Computed values

orthorhombic MgPtSi (space group Pnma) | r²SCAN | bulk elastic modulus 132 GPa